Calculated properties

compound  symmetry  method  refractive index at 589 nm for light polarized along b  589 nm refractive index for polarization 23° off the c-axis  n (λ = 589 nm, E at 12° to a)
Sr2Cr2O7  C2/m, no. 12  r2SCAN+U shifted to the HSE06 gap  2.04  2.08  4.13